DFT results

r²SCAN+rVV10 gives Bi$_{3}$LaS$_{6}$ in P2$_{1}$/m an energy above hull of 3 meV/atom, a cohesive energy of 4.01 eV/atom, a density of 6.13 g/cm³ and a formation energy with spin-orbit coupling of -0.880 eV/atom.

r²SCAN gives Cd$_{2}$SiF$_{8}$ in C2/m an energy above hull of 48 meV/atom, a cohesive energy of 4.14 eV/atom and a density of 4.90 g/cm³.

r²SCAN predicts that NaSr$_{3}$YP$_{3}$O$_{12}$F in P$\bar{3}$ has an energy above hull of 0.0 meV/atom, a cohesive energy of 5.85 eV/atom and a density of 4.03 g/cm³.

r²SCAN+U+rVV10 gives InMnSrCl$_{5}$ in C2/c an energy above hull of 97 meV/atom and a density of 2.90 g/cm³.

r²SCAN gives olivine-type SmNaGeO$_{4}$ (remark: 4f levels left out) an energy above hull of 0.0 meV/atom and a density of 5.07 g/cm³. As measured, SmNaGeO4 (Pna21) has a density of 5.13 g/cm³ (single crystal, X-ray density, X-ray diffraction).

r²SCAN predicts that Sr4Al6O12(SO4) in I-43m has an energy above hull of 23 meV/atom, a cohesive energy of 5.96 eV/atom and a density of 3.27 g/cm³.

r²SCAN+rVV10 gives C$_{5}$H$_{8}$N$_{10}$ in P2$_{1}$ an energy above hull of 290 meV/atom, a cohesive energy of 4.49 eV/atom and a density of 1.53 g/cm³.

r²SCAN predicts that Cd$_{2}$PbF$_{8}$ in I$\bar{4}$2m has an energy above hull of 19 meV/atom, a cohesive energy of 3.38 eV/atom, a density of 6.39 g/cm³ and a formation energy with spin-orbit coupling of -2.263 eV/atom.

r²SCAN predicts that NpSr$_{2}$Tl$_{2}$O$_{6}$ in C2/m has an energy above hull of 85 meV/atom, a cohesive energy of 5.14 eV/atom, a density of 7.08 g/cm³ and a formation energy with spin-orbit coupling of -2.482 eV/atom.

r²SCAN predicts that Ta$_{3}$Li$_{3}$TeO$_{12}$ in P1 has an energy above hull of 1 meV/atom, a cohesive energy of 5.96 eV/atom, a density of 7.07 g/cm³ and a formation energy with spin-orbit coupling of -2.532 eV/atom.

r²SCAN+rVV10 predicts that CuAsBrCl6 in P1 has an energy above hull of 80 meV/atom, a cohesive energy of 2.46 eV/atom and a density of 2.85 g/cm³.

r²SCAN+rVV10 gives Rb4TlBr5 in I4/m an energy above hull of 10 meV/atom, a cohesive energy of 3.08 eV/atom, a density of 4.01 g/cm³ and a formation energy with spin-orbit coupling of -1.749 eV/atom.

r²SCAN+rVV10 predicts that Ta$_{3}$TeI$_{4}$Cl$_{3}$ in P3m1 has an energy above hull of 6 meV/atom, a cohesive energy of 4.32 eV/atom, a density of 6.63 g/cm³ and a formation energy with spin-orbit coupling of -0.922 eV/atom.

r²SCAN predicts that Pr$_{2}$(HPO$_{3}$)$_{3}$·H$_{2}$O in P2$_{1}$/c (remark: 4f levels left out) has an energy above hull of 29 meV/atom and a density of 3.71 g/cm³.

r²SCAN+U predicts that AmCu$_{3}$SrBaO$_{7}$ in Pmm2 (remark: One compound that might be among its lowest competing phases, Ba8Sr2Cu15Am5O35 (structure by analogy, space group Pmm2, with 65 atoms in its primitive cell), went uncalculated, so the energy above the hull may be too low) has an energy above hull of 68 meV/atom.

r²SCAN+rVV10 gives PuIn$_{2}$LiBr$_{6}$ in R$\bar{3}$ an energy above hull of 36 meV/atom, a cohesive energy of 3.33 eV/atom, a density of 5.02 g/cm³ and a formation energy with spin-orbit coupling of -1.366 eV/atom.

r²SCAN+rVV10 predicts that Bi$_{2}$BaF$_{12}$ in P1 has an energy above hull of 38 meV/atom, a cohesive energy of 3.70 eV/atom, a density of 5.64 g/cm³ and a formation energy with spin-orbit coupling of -2.430 eV/atom.

r²SCAN+rVV10 gives PbCa$_{2}$BaCl$_{8}$ in P2/m an energy above hull of 74 meV/atom, a cohesive energy of 4.14 eV/atom, a density of 3.20 g/cm³ and a formation energy with spin-orbit coupling of -2.427 eV/atom.

r²SCAN predicts that AuLa$_{5}$Si$_{2}$ in I4/mcm has an energy above hull of 27 meV/atom, a cohesive energy of 4.71 eV/atom, a density of 6.78 g/cm³ and a formation energy with spin-orbit coupling of -0.667 eV/atom.

r²SCAN+U+rVV10 gives NiVBr6 in P-31m an energy above hull of 72 meV/atom and a density of 4.50 g/cm³.

r²SCAN+rVV10 gives ZrAgRbSe$_{3}$ in P2$_{1}$/m an energy above hull of 0.0 meV/atom, a cohesive energy of 4.29 eV/atom and a density of 5.38 g/cm³.

r²SCAN predicts that RuBi$_{2}$Ba$_{3}$O$_{9}$ in P$\bar{1}$ has an energy above hull of 2 meV/atom, a cohesive energy of 4.86 eV/atom, a density of 7.59 g/cm³ and a formation energy with spin-orbit coupling of -1.961 eV/atom.

r²SCAN+U+rVV10 gives W$_{2}$O$_{2}$Te$_{3}$Se$_{4}$Cl$_{8}$ in Cc an energy above hull of 0.0 meV/atom and a density of 4.69 g/cm³.

r²SCAN gives Na2PtC2 in P-3m1 an energy above hull of 0.0 meV/atom, a cohesive energy of 4.75 eV/atom, a density of 4.87 g/cm³ and a formation energy with spin-orbit coupling of -0.115 eV/atom.